{"compound": "Cd2Ni3TeO8", "space_group": "P4_332, #212", "method": "r2SCAN+U", "formation energy [eV per atom]": -1.31}
{"compound": "Ag2Ga2Te3S", "space_group": "C2", "method": "HSE06 + SOC", "undoped Seebeck coefficient (900 K) [μV/K]": -496}
{"compound": "TaCrGe", "space_group": "P-62m, #189", "method": "r2SCAN", "elastic constant (C11) [GPa]": 248, "elastic constant (C12) [GPa]": 56.0, "elastic constant (C13) [GPa]": 139, "elastic constant (C33) [GPa]": 282, "elastic constant (C44) [GPa]": 118}
{"compound": "WNi15Al4", "space_group": "P4/mmm, #123", "method": "r2SCAN", "states at Fermi level with spin-orbit coupling [per eV per atom]": 0.44, "cohesive energy with spin-orbit coupling [eV/atom]": 4.88}
{"compound": "a-Si0.62P0.3Y0.08O2.11", "method": "r2SCAN+rVV10", "remark": "a learned potential made the glass", "mean Born charge (O) [e]": -1.60, "mean Born charge (P) [e]": 3.51, "mean Born charge (Si) [e]": 3.31, "mean Born charge (Y) [e]": 3.65}
{"compound": "ZnAs2O4", "space_group": "P4_2/mbc, #135", "method": "r2SCAN", "highest phonon frequency [cm-1]": 815, "mean phonon frequency [cm-1]": 332, "Debye temperature of the mean phonon frequency [K]": 638, "widest phonon gap [cm-1]": 31, "zero point energy [meV/atom]": 61.8, "isochoric specific heat at 298 K [J/(g K)]": 0.490}
{"compound": "BaCuSeF", "space_group": "P4/nmm, #129", "system": "free holes", "method": "HSE06 + SOC", "Seebeck coefficient at 900 K (doping 1e+18 per cm³) [μV/K]": 689, "Seebeck coefficient at 900 K (doping 1e+19 per cm³) [μV/K]": 492, "Seebeck coefficient at 900 K (doping 1e+20 per cm³) [μV/K]": 297, "Seebeck coefficient at 900 K (doping 1e+21 per cm³) [μV/K]": 125}
{"compound": "Sr2Pd2Cu15", "space_group": "R-3m, #166", "method": "r2SCAN", "interband ε2 (3 eV)": 11, "interband ε2 (5 eV)": 4.1}
{"compound": "Y6Ir5", "space_group": "Immm, #71", "method": "r2SCAN", "plasma frequency [eV]": 3.91, "rms Fermi velocity [×10⁵ m/s]": 5.44, "resistivity times mean free path [×10⁻¹⁶ Ω m²]": 19.1, "lowest plasma frequency [eV]": 3.43, "highest plasma frequency [eV]": 4.17, "resistivity times mean free path along best axis [×10⁻¹⁶ Ω m²]": 16.6}
{"compound": "GdFe2Ge2", "space_group": "I4/mmm, #139", "method": "r2SCAN", "log moment slope with log volume": 0.27, "hydrostatic bulk modulus [GPa]": 112}
{"compound": "CaMg2PtAl3Ge2", "space_group": "Amm2, #38", "method": "r2SCAN", "plasma frequency [eV]": 3.76, "rms Fermi velocity [×10⁵ m/s]": 6.32, "resistivity times mean free path [×10⁻¹⁶ Ω m²]": 24.3, "lowest plasma frequency [eV]": 3.23, "highest plasma frequency [eV]": 4.29, "resistivity times mean free path along best axis [×10⁻¹⁶ Ω m²]": 19.3}
{"compound": "Al0.8Lu0.2O1.5–Si interface", "method": "dielectric-dependent PBE0", "remark": "a learned potential made the glass; this method failed its lab check", "calculated insulator gap [eV]": 6.896}